DFT results

When nitrogen on the sulfur site in β-mercury sulfide (1 in 16) is calculated with SevenNet-0 (machine-learned potential), the substitution energy E$_{sub}$ is 3.2 eV.

When a hydrogen interstitial in half-Heusler VRuSb (F$\bar{4}$3m) (in the growth that favours it most) is calculated with r2SCAN with HSE06 band edges (remark: further charges may be stable), the defect formation energy of the +1 charge state for E$_{F}$ at the valence band edge is 0.68 eV and the defect formation energy of the -1 charge state for E$_{F}$ at the valence band edge is 2.86 eV.

We ran r²SCAN on tetragonal La$_{2}$Pt$_{6}$SiB (I4mm) and found that its D(E$_{F}$) is 0.45 per eV per atom.

When rhombohedral InUBr$_{6}$ (R$\bar{3}$) is calculated with r2SCAN+U, the magnetic moment is 0.0 μ_B/atom.

We ran r²SCAN on GeSi5C5Sn (P3m1) (at 20 GPa) and found that its cell parameter a is 3.126 Å, its c lattice constant is 16.20 Å, its density ρ is 4.746 g/cm3, its average nearest-neighbor distance is 1.889 Å, its minimum distance from C to its nearest neighbors is 1.785 Å and its longest C–neighbour distance in the first coordination sphere is 2.125 Å.

When the Ti$_{3}$AlC(100) (Pm$\bar{3}$m)/AlSb(110) (F$\bar{4}$3m) interface is calculated with r2SCAN+rVV10, the shortest nearest-neighbour distance across the interface is 1.93 Å and the interfacial dipole shift is 0.28 eV.

When trigonal SrPd(PO$_{4}$)$_{2}$ (P$\bar{3}$) is calculated with r²SCAN, the modulus of elasticity in shear is 46.4 GPa, the modulus of elasticity is 113 GPa, the Poisson coefficient is 0.22, the density ρ is 4.41 g/cm3, the bulk modulus (K) is 66.6 GPa and the A^U is 0.60.

We ran r2SCAN+SOC on chalcopyrite AgTlSe2 (I-42d) (remark: doubtful: it includes the strain energy of another functional's geometry) and found that its E$_{f}$ is -0.2 eV atom⁻¹.